Calculated properties

Within Stillinger-Weber (force field), ordered Hg0.6Zn0.4S0.6Se0.4 (space group R3m) is found to have a volume of the conventional unit cell (hexagonal axes, 30 atoms) of 727.0 Å³ and a volume per atom of 24.23 Å³.
Cs5AgBi2 (space group R-3m) was studied in r²SCAN+rVV10, where its volume of the conventional unit cell (hexagonal axes) equals 1120 Å³, its number of formula units Z equals 3 and its volume per atom equals 46.67 Å³.
ScTlSe2 (space group R-3m) was studied in GGA-PBEsol, where its volume of the conventional unit cell (hexagonal axes) equals 300.0 Å³ and its number of atoms in the cell equals 12.
Within PET-OMAD-S (machine-learned potential), NaN3 (space group C2/m) is found to have a volume of the conventional unit cell of 116.7 Å³ and a number of atoms in the cell of 8.
K2CoSe2 (space group Ibam) was studied in r²SCAN+rVV10, where its volume of the conventional unit cell (Z = 4) equals 563.6 Å³.
Within r2SCAN meta-GGA, YPa2C3 (space group I41/amd) is found to have a volume of the conventional unit cell of 795.4 Å³ and a number of atoms in the cell of 48.
Within r2SCAN meta-GGA, Y3Pt2Ga (space group P4/mmm) is found to have a volume of the conventional unit cell of 130.8 Å³ and a number of atoms in the cell of 6.
ZnCuO2 (space group P4/mmm) was studied in SevenNet-l3i5 (machine-learned potential), where its volume of the conventional unit cell (Z = 1) equals 41.03 Å³.
HfCu2 (space group I4/mmm) was studied in r2SCAN meta-GGA, where its volume of the conventional unit cell (6 atoms) equals 88.68 Å³.
Li2AgVF6 (space group P21/c) was studied in PBE+U, where its volume of the conventional unit cell equals 249.4 Å³ and its number of atoms in the cell equals 20.
Y3PtZn3Ge2 (space group P-62m) was studied in r2SCAN meta-GGA, where its volume of the conventional unit cell equals 176.6 Å³ and its number of atoms in the cell equals 9.
Within SevenNet-0 (machine-learned potential), La2Ag2O5 (space group C2/m) is found to have a volume of the conventional unit cell (Z = 2) of 281.5 Å³.
Within rVV10, Na2Ti2As2O (space group I4/mmm) is found to have a volume of the conventional unit cell of 255.4 Å³ and a number of formula units Z of 2.
Within GGA-PBEsol, RbKNa2Se2 (space group P4mm) is found to have a volume of the conventional unit cell of 177.0 Å³ and a number of formula units Z of 1.
rock-salt AgCl (space group Fm-3m) was studied in GGA-PBEsol, where its volume of the conventional unit cell (8 atoms) equals 161.4 Å³.
TaC (space group F-43m) was studied in RPBE, where its volume of the conventional unit cell equals 114.7 Å³ and its number of formula units Z equals 4.